NaAgS5 (P2/c)
functional: HSE06
calculated minimum direct energy gap: 2.43 eV
calculated E_gap with SO coupling: 2.29 eV

C12H9BrCl3NO (P-1)
functional: HSE06
calculated minimum direct energy gap: 4.39 eV
calculated E_gap with SO coupling: 4.38 eV

Si (silicon) (Cm)
functional: r2SCAN
calculated minimum direct energy gap: 1.39 eV
lab value: Si (Fd-3m): smallest direct gap = 3.5 eV (approximate value)

BaSbS2F (P4/nmm)
functional: HSE06
calculated minimum direct energy gap: 0.70 eV
calculated E_gap with SO coupling: 0.60 eV
calculated minimum direct band gap with spin-orbit coupling: 0.60 eV

Ag2PuCl6 (P21/c)
functional: HSE06
calculated minimum direct energy gap: 1.46 eV

AgSi3As5 (C2/m)
functional: r2SCAN+rVV10
calculated minimum direct energy gap: 0.50 eV

Li2YBiS4 (P2/m)
functional: r2SCAN
calculated minimum direct energy gap: 2.70 eV
calculated E_gap with SO coupling: 1.71 eV

Li10N3I (P-6m2)
functional: HSE06
calculated minimum direct energy gap: 2.75 eV
calculated E_gap with SO coupling: 2.44 eV
calculated minimum direct band gap with spin-orbit coupling: 2.75 eV

RbCoIrS3 (P21/m)
functional: HSE06
calculated minimum direct energy gap: 2.16 eV
calculated E_gap with SO coupling: 2.13 eV

Sr2RhSnO6 (P21/c)
functional: HSE06
calculated minimum direct energy gap: 1.70 eV

hauerite (manganese disulfide) (Pa-3)
functional: HSE06
calculated minimum direct energy gap: 2.40 eV

V4O5F7 (P1)
functional: HSE06
calculated minimum direct energy gap: 2.21 eV